[DFT (r2SCAN)] Sc-W-Ru compound Sc₂WRu₃ (space group P3̄m1): average partial charge on scandium by Bader partitioning = 1.53 e, average partial charge on tungsten by Bader partitioning = 0.50 e, average partial charge on ruthenium by Bader partitioning = -1.19 e
[DFT (r2SCAN)] Sr-Zr-Pt-Ga compound SrZrPt₂Ga₂ (space group P3̄m1): real part of the relative permittivity at 633 nm = 5.3, absorptive part ε2 of the complex permittivity for 633 nm light = 8.4